DFT results

KFeNiAs2 in Pmma, orthorhombic | r2SCAN | volume of the unit cell (20 atoms): 418.0 Å³
Zr3TaAl2C2 in P-3m1, trigonal | PET-MAD-S 1.6 (machine-learned potential) | unit cell volume (Z = 2): 264.9 Å³ | volume per atom: 16.56 Å³
Y3AlO6 in R-3, rhombohedral | HSE06 | unit-cell volume (hexagonal axes, Z = 6): 778.8 Å³ | volume per atom: 12.98 Å³
MgCoGeO4 in Imma, orthorhombic | rigid-ion Morse (force field) | conventional cell volume: 293.9 Å³ | number of atoms in the cell: 28
iron thiophosphate (FePS3) in C2/m, monoclinic | BEEF-vdW | unit cell volume (20 atoms): 423.0 Å³
KAuH2 in R-3m, rhombohedral | HSE06 | cell volume V (hexagonal axes): 272.3 Å³ | number of formula units Z: 3
Ga2In2AsSb3 in Pm, monoclinic | MACE-MPA-0 (machine-learned potential) | cell volume: 252.0 Å³ | number of formula units Z: 1
HgZnS2 in P3m1, trigonal | SevenNet-0 (machine-learned potential) | cell volume V: 187.9 Å³ | number of formula units Z: 2